{"formula": "cubic Cu2CoO4 (copper cobalt oxide)", "sg": "No. 227", "xc": "r2SCAN+U", "unit cell volume (Z = 8) [Å³]": 562.2}
{"formula": "triclinic K13Fe4O17 (potassium iron oxide)", "sg": "No. 1", "xc": "r2SCAN+U", "cell volume (Z = 1) [Å³]": 619.8}
{"formula": "tetragonal BaZrN2 (barium zirconium nitride)", "sg": "No. 122", "xc": "r2SCAN", "cell volume (16 atoms) [Å³]": 311.0}
{"formula": "rhombohedral LiGaTc2O6 (lithium gallium technetium oxide)", "sg": "No. 146", "xc": "r2SCAN+rVV10", "cell volume V (hexagonal axes, 30 atoms) [Å³]": 307.2}
{"formula": "orthorhombic ordered Ta0.5Nb0.5", "sg": "No. 25", "xc": "r2SCAN", "unit-cell volume [Å³]": 144.2, "number of atoms in the cell": 8}
{"formula": "trigonal Hf2ZrPbSe8 (hafnium zirconium lead selenide)", "sg": "No. 156", "xc": "vdW-DF2", "unit-cell volume (12 atoms) [Å³]": 351.9}
{"formula": "triclinic BiCu2InTe4 (bismuth copper indium telluride)", "sg": "No. 1", "xc": "r2SCAN+rVV10", "cell volume V (Z = 8) [Å³]": 1885}
{"formula": "tetragonal HfRhPdZn intermetallic", "sg": "No. 119", "xc": "r2SCAN", "volume of the unit cell (Z = 2) [Å³]": 123.7}
{"formula": "monoclinic B5BaNaO9", "sg": "No. 14", "xc": "r2SCAN", "unit cell volume (64 atoms) [Å³]": 748.8, "volume per atom [Å³]": 11.70}
{"formula": "Sn2GeZnSe4", "sg": "Pm", "xc": "rVV10", "unit-cell volume [Å³]": 219.3, "number of atoms in the cell": 8, "volume per atom [Å³]": 27.42}
{"formula": "Sr2PdCu", "sg": "R3m", "xc": "HSE06", "cell volume (hexagonal axes, 12 atoms) [Å³]": 395.1}
{"formula": "ZrCu2Ge", "sg": "Fm-3m", "xc": "PBEsol", "unit-cell volume [Å³]": 236.1, "number of atoms in the cell": 16}
{"formula": "trigonal Rb2PdC2 (rubidium palladium carbide)", "sg": "No. 164", "xc": "LDA", "unit cell volume (Z = 1) [Å³]": 122.0}
{"formula": "tetragonal YRh4Si2 (yttrium rhodium silicide)", "sg": "No. 136", "xc": "PBE", "cell volume [Å³]": 219.1, "number of formula units Z": 2}
{"formula": "C15 Ir2Lu", "xc": "HSE06", "volume of the conventional unit cell [Å³]": 415.9, "number of atoms in the cell": 24}
{"formula": "orthorhombic Sr3PbO4 (strontium lead oxide)", "sg": "No. 31", "xc": "r2SCAN", "unit cell volume [Å³]": 279.4, "number of atoms in the cell": 16}